Computed values

- cubic antiperovskite AlLa3N: HSE cell volume V 132.4 Å³, number of formula units Z 1
- Sn8AuNi (#21): DFT-LDA cell volume V (Z = 2) 457.3 Å³
- C15 Co2Nb (#227): PET-OMat (a learned potential that was trained on PBE), at its own relaxed structure and not DFT's unit cell volume (24 atoms) 303.6 Å³, volume per atom 12.65 Å³
- Sn8Au2PdNi (#139): MS-B86bl unit cell volume 555.7 Å³, number of formula units Z 2, volume per atom 23.15 Å³
- In3BN4 (Pm): GGA-PBE unit-cell volume 106.4 Å³, number of atoms in the cell 8
- PbAlSrH (#166): r²SCANh cell volume V (hexagonal axes) 590.2 Å³, number of formula units Z 6
- Cu3ScIn2O6 (C2/m): HSE volume of the conventional unit cell (Z = 2) 322.6 Å³
- AlTiPN4 (R3): HSE conventional cell volume (hexagonal axes, 126 atoms) 1463 Å³
- ordered Ge0.4Sn0.6O2 (#65): GGA-PBE volume of the conventional unit cell (60 atoms) 684.2 Å³
- TcNbO6 (#1): vdW-DF-cx cell volume 105.5 Å³, number of atoms in the cell 8
- Li3Sn (Fm-3m): TM unit cell volume 269.0 Å³, number of formula units Z 4, volume per atom 16.81 Å³
- NiNbO3 (R-3c): PET-OMat-S (machine-learned potential) cell volume V (hexagonal axes) 345.9 Å³, number of atoms in the cell 30